C$_{3}$H$_{10}$N$_{2}$O$_{3}$ in #14 | r2SCAN+rVV10 | electron density of states mass 1.4 m_e | effective density of conduction states at 300 K 4e+19 per cm³ | distance to the next conduction band 0.61 eV | hole mass 9.1 m_e | hole density of states mass 14 m_e | effective density of valence states at 300 K 1.3e+21 per cm³
C$_{26}$H$_{38}$N$_{4}$O$_{8}$P$_{2}$ in #2 | r2SCAN+rVV10 | electron density of states mass 6.0 m_e | effective density of conduction states at 300 K 3.7e+20 per cm³ | distance to the next conduction band 0.02 eV | hole mass 15 m_e | hole density of states mass 9.3 m_e | effective density of valence states at 300 K 7.2e+20 per cm³
KNbV2O8 in Pnma | r²SCAN | electron density of states mass 4.9 m_e | effective density of conduction states at 300 K 2.7e+20 per cm³ | distance to the next conduction band 0.00 eV | hole mass 10 m_e | hole density of states mass 15 m_e | effective density of valence states at 300 K 1.5e+21 per cm³
CsAsIF$_{3}$ in #12 | r²SCAN | electron density of states mass 1.3 m_e | effective density of conduction states at 300 K 3.8e+19 per cm³ | distance to the next conduction band 0.21 eV | hole mass 2.2 m_e | hole density of states mass 4.3 m_e | effective density of valence states at 300 K 2.2e+20 per cm³
NpBrCl2 in Cc | r2SCAN+rVV10 | electron density of states mass 12 m_e | effective density of conduction states at 300 K 1.1e+21 per cm³ | distance to the next conduction band of its spin 0.00 eV | distance to the conduction bottom of the other spin 0.79 eV | hole mass 4.4 m_e | hole density of states mass 3.1 m_e
Rb4Ca3Br10 in I4/mmm | r2SCAN+rVV10 | electron density of states mass 0.38 m_e | effective density of conduction states at 300 K 6e+18 per cm³ | distance to the next conduction band 0.27 eV | hole mass 3.5 m_e | hole density of states mass 4.7 m_e | effective density of valence states at 300 K 2.6e+20 per cm³
Ba2MnMoO6 in R-3m | r2SCAN+U | electron density of states mass 1.7 m_e | effective density of conduction states at 300 K 5.8e+19 per cm³ | distance to the next conduction band of its spin 0.05 eV | hole mass 4.5 m_e | hole density of states mass 5.6 m_e | effective density of valence states at 300 K 3.3e+20 per cm³
LiMnS$_{2}$ in #58 | r²SCAN | electron density of states mass 5.4 m_e | effective density of conduction states at 300 K 3.2e+20 per cm³ | distance to the next conduction band of its spin 0.00 eV | hole mass 1.0 m_e | hole density of states mass 2.8 m_e | effective density of valence states at 300 K 1.2e+20 per cm³
barium pyroborate in #14 | r²SCAN | electron density of states mass 0.57 m_e | effective density of conduction states at 300 K 1.1e+19 per cm³ | distance to the next conduction band 0.54 eV | hole mass 10 m_e | hole density of states mass 12 m_e | effective density of valence states at 300 K 1e+21 per cm³
NdZnB5O10 in P21/c | r²SCAN | electron density of states mass 0.77 m_e | effective density of conduction states at 300 K 1.7e+19 per cm³ | distance to the next conduction band 0.56 eV | hole mass 9.9 m_e | hole density of states mass 12 m_e | effective density of valence states at 300 K 1e+21 per cm³
LiNi$_{2}$AtO$_{6}$ in #146 | r2SCAN+U | electron density of states mass 0.45 m_e | effective density of conduction states at 300 K 7.6e+18 per cm³ | distance to the next conduction band of its spin 3.21 eV | distance to the conduction bottom of the other spin 0.02 eV | hole mass 10 m_e | hole density of states mass 14 m_e
C$_{9}$H$_{14}$Br$_{5}$Cu$_{2}$N in #2 | r2SCAN+rVV10 | electron density of states mass 8.4 m_e | effective density of conduction states at 300 K 6.2e+20 per cm³ | distance to the next conduction band of its spin 0.25 eV | hole mass 6.7 m_e | hole density of states mass 12 m_e | effective density of valence states at 300 K 1e+21 per cm³
K$_{3}$Lu(BO$_{3}$)$_{2}$ in #58 | r²SCAN | electron density of states mass 0.57 m_e | effective density of conduction states at 300 K 1.1e+19 per cm³ | distance to the next conduction band 0.88 eV | hole mass 2.4 m_e | hole density of states mass 3.1 m_e | effective density of valence states at 300 K 1.4e+20 per cm³
Ce2BrCl5 in Pm | r2SCAN+U | electron density of states mass 30 m_e | effective density of conduction states at 300 K 4.1e+21 per cm³ | distance to the next conduction band of its spin 0.01 eV | distance to the conduction bottom of the other spin 0.89 eV | hole mass 37 m_e | hole density of states mass 18 m_e
NdPuZn2Sb2O2 in P4mm | r²SCAN | electron density of states mass 23 m_e | effective density of conduction states at 300 K 2.7e+21 per cm³ | distance to the next conduction band of its spin 0.00 eV | hole mass 0.47 m_e | hole density of states mass 2.7 m_e | effective density of valence states at 300 K 1.1e+20 per cm³
PbAc2CoO6 in P21/c | r2SCAN+U | electron density of states mass 0.50 m_e | effective density of conduction states at 300 K 9e+18 per cm³ | distance to the next conduction band of its spin 0.84 eV | hole mass 1.1 m_e | hole density of states mass 2.1 m_e | effective density of valence states at 300 K 7.8e+19 per cm³
ScNb(PO4)2(SO4) in Cc | r²SCAN | electron density of states mass 6.0 m_e | effective density of conduction states at 300 K 3.7e+20 per cm³ | distance to the next conduction band 0.07 eV | hole mass 4.9 m_e | hole density of states mass 5.3 m_e | effective density of valence states at 300 K 3.1e+20 per cm³
PbMn(SeO4)2 in R32 | r2SCAN+U | electron density of states mass 0.42 m_e | effective density of conduction states at 300 K 6.8e+18 per cm³ | distance to the next conduction band of its spin 1.17 eV | distance to the conduction bottom of the other spin 0.23 eV | hole mass 4.7 m_e | hole density of states mass 5.6 m_e
CH$_{3}$NH$_{3}$SnI$_{3}$ in #6 | r2SCAN+rVV10 | electron density of states mass 0.59 m_e | effective density of conduction states at 300 K 1.1e+19 per cm³ | distance to the next conduction band 0.00 eV | hole mass 0.075 m_e | hole density of states mass 0.070 m_e | effective density of valence states at 300 K 4.6e+17 per cm³
Rb$_{2}$Li$_{2}$HfTe$_{4}$ in #21 | r2SCAN+rVV10 | electron density of states mass 1.5 m_e | effective density of conduction states at 300 K 4.4e+19 per cm³ | distance to the next conduction band 0.14 eV | hole mass 0.71 m_e | hole density of states mass 0.70 m_e | effective density of valence states at 300 K 1.5e+19 per cm³